First-principles data

Task: estimate the r2SCAN + spin-orbit coupling result for tetragonal Mg2Rh5GeB2 in P4/mbm (remark: The undoped crystal's own electrons and holes change the coefficient by 10 μV/K or more up to 10²⁰ per cm³ at 300 K, up to 10²⁰ at 600 K and up to 10²¹ at 900 K, and the second set's often at heavier doping and lower temperature too. Those values hang on the overlap, and on giving electrons and holes the same relaxation time. r2SCAN can close a real gap).
Answer: intrinsic carrier conc. (T = 300 K) 3.9e+21 cm⁻³, intrinsic carrier conc. (T = 600 K) 3.9e+21 cm⁻³ and intrinsic carrier conc. (T = 900 K) 4e+21 cm⁻³

Q: What does r2SCAN with HSE06 band edges give for interstitial H in InGa3N4 in P-43m (in the growth that favours it most)?
A: The midgap formation energy is 0.77 eV.

Task: estimate the r2SCAN result for tetragonal SmAu2Si2 in I4/mmm.
Answer: energy below which phonons contribute half of the electrical resistivity at 77 K 8.7 meV

Task: estimate the r2SCAN result for Ni12CuB5 in Immm.
Answer: free-carrier plasma frequency 2.65 eV, rms electron group velocity at E_F 2.26 ×10⁵ m/s, interconnect figure of merit ρλ 16.8 ×10⁻¹⁶ Ω m², minimum plasma frequency 2.29 eV, maximum plasma frequency 3.03 eV and electrical resistivity times electron mean free path (ρ·λ) for transport along the best axis 13.2 ×10⁻¹⁶ Ω m²

Q: What does HSE06 give for the (010) surface of BaWS4 in P21/c (ending in S over S and S, from the bulk band edges)?
A: The surface electron affinity is 4.23 eV.

Q: What does r2SCAN give for Si migration by the interstitial mechanism in La2O3 (hexagonal, charge 0) (remark: this method missed its lab check)?
A: The hopping barrier within the (0 0 1) plane is 0.98 eV.

Task: estimate the r2SCAN result for rhombohedral IrPt3Sb8 in R-3.
Answer: L* (CIELAB colour) 79, CIE a* -2, color parameter b* -2 and C* 2

Q: What does GW (G₀W₀@r2SCAN) give for orthorhombic CuMgO2 in Cmme?
A: The quasi-particle pole strength at the valence band top is 0.65 and the QP weight at the CBM is 0.60.

Q: What does PBEsol give for Ti6C5 in P-3m1?
A: The heat of formation is -0.85 eV atom⁻¹.

Q: What does PBEsol give for monoclinic MnV5B8 in C2?
A: The density of states within about 0.4 eV of the Fermi energy is 0.473 states/eV per atom, the spin polarization near the Fermi level is 8.26 % and the largest local spin magnetic moment μ_spin is 0.968 μB.

Q: What does r2SCAN + spin-orbit coupling give for mobile holes (h⁺) in tetragonal Nb2Ir2InSb in I-42d (remark: The undoped crystal's own electrons and holes change the coefficient by 10 μV/K or more up to 10¹⁸ per cm³ at 600 K and up to 10¹⁹ at 900 K, and the second set's often at heavier doping and lower temperature too. Those values, of which some even have their sign reversed, hang on the gap, and on giving electrons and holes the same relaxation time. HSE06 gives these bands a gap of 1.00 eV)?
A: The largest ratio of power factor to scattering time at 300 K is 9.6 ×10¹⁰ W/(m K² s), the largest ratio of power factor to scattering time at 600 K is 25 ×10¹⁰ W/(m K² s) and the largest ratio of power factor to scattering time at 900 K is 39 ×10¹⁰ W/(m K² s).

Q: What does r2SCAN+rVV10 give for Cs2KBi2Cl9 in P321?
A: The electron DOS effective mass is 1.4 m_e, the conduction band effective density of states N_c at 300 K is 4.2e+19 cm⁻³, the spacing of the two lowest CBs is 0.00 eV, the effective mass of holes is 1.6 m_e, the valence band DOS mass is 3.1 m_e and the N_v at 300 K is 1.4e+20 cm⁻³.